Sr$_{2}$Fe$_{2}$Si$_{2}$C in #12
functional: r²SCAN
elastic constant C$_{44}$: 39.9 GPa
elastic constant C$_{55}$: 38.8 GPa
elastic constant C$_{66}$: 46.8 GPa
elastic constant C$_{15}$: -9.7 GPa
elastic constant C$_{25}$: 6.4 GPa
elastic constant C$_{35}$: -19.4 GPa

CuZnAs$_{2}$O$_{7}$ in #14
functional: r²SCAN
elastic constant C$_{11}$: 223 GPa
elastic constant C$_{12}$: 118 GPa
elastic constant C$_{13}$: 76.3 GPa
elastic constant C$_{22}$: 214 GPa
elastic constant C$_{23}$: 89.4 GPa
elastic constant C$_{33}$: 120 GPa

Fe$_{2}$CoNi$_{8}$ in #12
functional: r²SCAN
elastic constant C$_{11}$: 355 GPa
elastic constant C$_{12}$: 178 GPa
elastic constant C$_{13}$: 101 GPa
elastic constant C$_{22}$: 281 GPa
elastic constant C$_{23}$: 176 GPa
elastic constant C$_{33}$: 363 GPa

VFeP in Pnma
functional: r²SCAN
elastic constant C$_{11}$: 415 GPa
elastic constant C$_{12}$: 154 GPa
elastic constant C$_{13}$: 121 GPa
elastic constant C$_{22}$: 309 GPa
elastic constant C$_{23}$: 164 GPa
elastic constant C$_{33}$: 455 GPa

TaSe$_{3}$ (tantalum triselenide) in #11
functional: r2SCAN+rVV10
elastic constant C$_{11}$: 63.3 GPa
elastic constant C$_{12}$: 24.7 GPa
elastic constant C$_{13}$: 41.5 GPa
elastic constant C$_{22}$: 148 GPa
elastic constant C$_{23}$: 33.7 GPa
elastic constant C$_{33}$: 98.0 GPa

SrTaO$_{2}$N (strontium tantalum oxynitride) in #9
functional: r²SCAN
elastic constant C$_{46}$: 1.0 GPa

MgPdSn in F-43m
functional: r²SCAN
elastic constant C$_{11}$: 127 GPa
elastic constant C$_{12}$: 66.9 GPa
elastic constant C$_{44}$: 31.3 GPa

Er2Ni2Pb in Cmmm
functional: r²SCAN
elastic constant C$_{44}$: 43.4 GPa
elastic constant C$_{55}$: 34.1 GPa
elastic constant C$_{66}$: 51.4 GPa

C$_{18}$H$_{18}$N$_{4}$NiO$_{6}$ in #2
functional: r2SCAN+rVV10
elastic constant C$_{24}$: -2.6 GPa
elastic constant C$_{25}$: -0.2 GPa
elastic constant C$_{26}$: 18.3 GPa
elastic constant C$_{34}$: -4.3 GPa
elastic constant C$_{35}$: -4.5 GPa
elastic constant C$_{36}$: -6.6 GPa

LaScSi in #139
functional: r²SCAN
elastic constant C$_{11}$: 118 GPa
elastic constant C$_{12}$: 43.6 GPa
elastic constant C$_{13}$: 34.3 GPa
elastic constant C$_{33}$: 125 GPa
elastic constant C$_{44}$: 36.9 GPa
elastic constant C$_{66}$: 63.9 GPa

C$_{4}$H$_{8}$Cl$_{2}$NpO$_{3}$ in #15
functional: r2SCAN+rVV10
elastic constant C$_{46}$: -1.2 GPa

C$_{6}$H$_{8}$Br$_{2}$HgN$_{2}$ in #2
functional: r2SCAN+rVV10
elastic constant C$_{44}$: 8.7 GPa
elastic constant C$_{55}$: 5.0 GPa
elastic constant C$_{66}$: 3.9 GPa
elastic constant C$_{14}$: 3.5 GPa
elastic constant C$_{15}$: 0.3 GPa
elastic constant C$_{16}$: 0.9 GPa